Simulation summary

Task: estimate the r2SCAN meta-GGA result for La2FeCo2 (Immm).
Answer: largest on-site spin moment (sphere-integrated) 2.83 Bohr magnetons

Task: estimate the r2SCAN meta-GGA result for AgMg3(CO3)4 (C2).
Answer: largest on-site spin moment (sphere-integrated) 0.39 Bohr magnetons

Q: What does r2SCAN meta-GGA give for Rb2Rh2NpS6 (C2/m)?
A: The largest on-site spin moment (sphere-integrated) is 2.89 Bohr magnetons.

Q: What does r2SCAN meta-GGA give for Zr3Co2In2 (Cmmm)?
A: The largest on-site spin moment (sphere-integrated) is 1.21 Bohr magnetons.

Task: estimate the r2SCAN meta-GGA result for BaMn2C2 (I4/mmm).
Answer: largest on-site spin moment (sphere-integrated) 2.49 Bohr magnetons

Q: What does r2SCAN meta-GGA give for CePd2Ga3 (P6/mmm)?
A: The largest on-site spin moment (sphere-integrated) is 0.90 Bohr magnetons.

Q: What does r2SCAN+rVV10 give for NaMn2GaSe4 (Pmn21)?
A: The largest on-site spin moment (sphere-integrated) is 4.25 Bohr magnetons, the average spin splitting in the highest 1 eV of occupied states is 0.022 eV, the mean spin-splitting energy over the first 1 eV of the unoccupied bands is 0.016 eV and the E(best non-AM order) − E(best AM order) is 1.3 meV per magnetic atom.

Task: estimate the r2SCAN meta-GGA result for Eu2Ir3Ga9 (Cmcm).
Answer: largest on-site spin moment (sphere-integrated) 6.70 Bohr magnetons and E(best non-AM order) − E(best AM order) -0.2 meV per magnetic atom

Task: estimate the r2SCAN+rVV10 result for BaMg2MnSe4 (Cmcm).
Answer: largest on-site spin moment (sphere-integrated) 4.07 Bohr magnetons

Q: What does r2SCAN meta-GGA give for Ca5Y (Cm)?
A: The largest on-site spin moment (sphere-integrated) is 0.37 Bohr magnetons.

Task: estimate the r2SCAN meta-GGA result for BaFe2In9 (P6/mmm).
Answer: largest on-site spin moment (sphere-integrated) 2.33 Bohr magnetons

Task: estimate the r2SCAN meta-GGA result for Na2Ag3F8 (P-1).
Answer: largest on-site spin moment (sphere-integrated) 0.56 Bohr magnetons